cubic La2MgCa in Fm-3m by BLYP -> lowest zone-centre optic mode frequency (negative when imaginary) 88.16 cm⁻¹
rhombohedral NiIr4Si2 in R-3m by HSE06 -> lowest zone-centre optic mode frequency (negative when imaginary) 114.0 cm⁻¹
tetragonal Cd2SiS4 in I-42m by r²SCAN -> lowest zone-centre optic mode frequency (negative when imaginary) 63.12 cm⁻¹, ⟨ε_∞⟩ 4.852, orientationally averaged refractive index in the long-wavelength limit 2.203, extraordinary minus ordinary refractive index -0.012
orthorhombic AlZn2 in Cmmm by PBEsol -> lowest zone-centre optic mode frequency (negative when imaginary) 92.78 cm⁻¹
tetragonal Zn2PdZr3 in P4mm by PBEsol -> lowest zone-centre optic mode frequency (negative when imaginary) 91.33 cm⁻¹, phonon contribution to the basal-plane electrical resistivity at room temperature 55.56 micro-ohm cm, phonon resistivity ρ_ph parallel to c at room temperature 107.1 micro-ohm cm, λ 0.552, electron mean free path λ (300 K) 3.240 nm
RbIn2ClBr2 in I4/mmm, on the lattice of KIn2ClBr2 by PBEsol -> lowest zone-centre optic mode frequency (negative when imaginary) 14.28 cm⁻¹, ⟨ε_∞⟩ 5.513, orientationally averaged refractive index in the long-wavelength limit 2.348
hexagonal GaHf2N in P63/mmc by PBEsol -> lowest zone-centre optic mode frequency (negative when imaginary) 57.68 cm⁻¹
trigonal WV2TiN4 in P3m1 by PBEsol -> lowest zone-centre optic mode frequency (negative when imaginary) 137.2 cm⁻¹
tetragonal BiTi2Zr2Sb in I4mm by PBEsol -> lowest zone-centre optic mode frequency (negative when imaginary) 74.09 cm⁻¹
tetragonal SnRh3 in I4/mmm, biaxial ε_∥ = -3%, (100) plane by HISS -> lowest zone-centre optic mode frequency (negative when imaginary) -80.82 cm⁻¹
monoclinic W3Ge5As in C2, constrained to the Ta3Ge5As lattice by PET-MAD-S 1.6 (machine-learned potential) -> lowest zone-centre optic mode frequency (negative when imaginary) 44.53 cm⁻¹
tetragonal LiRh2Zr in P4/mmm by PBEsol -> lowest zone-centre optic mode frequency (negative when imaginary) 121.7 cm⁻¹
SrSc2HfO6 in P-3m1 by r²SCAN -> lowest zone-centre optic mode frequency (negative when imaginary) 62.60 cm⁻¹
trigonal MoW3S2Se6 in P3m1 by GFN1-xTB (tight binding) (remark: doubtful: it relaxed to a cell whose proportions differ from the given one's by over 8%) -> lowest zone-centre optic mode frequency (negative when imaginary) 15.42 cm⁻¹
triclinic Zn2Au8ScHf in P-1, at p = 4.5 GPa by MACE-MPA-0 (machine-learned potential) -> lowest zone-centre optic mode frequency (negative when imaginary) 42.95 cm⁻¹
rhombohedral GaW2C in R3m, biaxial ε_∥ = +1.2%, (0001) plane by PET-OMAD-S (machine-learned potential) -> lowest zone-centre optic mode frequency (negative when imaginary) 103.4 cm⁻¹
BaMgO2 in P4/nmm by AM05 -> lowest zone-centre optic mode frequency (negative when imaginary) 77.76 cm⁻¹, ⟨ε_∞⟩ 3.986, orientationally averaged refractive index in the long-wavelength limit 1.997, extraordinary minus ordinary refractive index 0.068
cubic AlNaCs2F6 in Fm-3m, biaxial ε_∥ = +1%, (001) plane by HSE06 -> lowest zone-centre optic mode frequency (negative when imaginary) 79.66 cm⁻¹
rhombohedral Pb2AgLiI6 in R3, at p = 6 GPa by PBEsol -> lowest zone-centre optic mode frequency (negative when imaginary) 32.91 cm⁻¹, ⟨ε_∞⟩ 7.786, orientationally averaged refractive index in the long-wavelength limit 2.790
hexagonal YRbS2 in P63/mmc by r²SCAN -> lowest zone-centre optic mode frequency (negative when imaginary) 47.26 cm⁻¹
cubic Ra2NaO6Br in Fm-3m by PET-MAD-S 1.6 (machine-learned potential) -> lowest zone-centre optic mode frequency (negative when imaginary) 97.24 cm⁻¹
orthorhombic ZrAl2O5 in Cmcm by r²SCAN -> lowest zone-centre optic mode frequency (negative when imaginary) -55.46 cm⁻¹, ⟨ε_∞⟩ 3.441, orientationally averaged refractive index in the long-wavelength limit 1.855
HfTeS4 in C2/m by rev-vdW-DF2 -> lowest zone-centre optic mode frequency (negative when imaginary) 47.46 cm⁻¹
tetragonal Zn2AuRu in P4/mmm by r²SCAN -> lowest zone-centre optic mode frequency (negative when imaginary) 100.7 cm⁻¹, phonon contribution to the basal-plane electrical resistivity at room temperature 5.137 micro-ohm cm, phonon resistivity ρ_ph parallel to c at room temperature 12.11 micro-ohm cm, λ 0.147, electron mean free path λ (300 K) 20.20 nm